Task: estimate the HSE06 result for Cu2MnSn (Fm-3m) (spins tetrahedral) (remark: doubtful).
Answer: energy relative to the parallel start 85.08 meV per Mn atom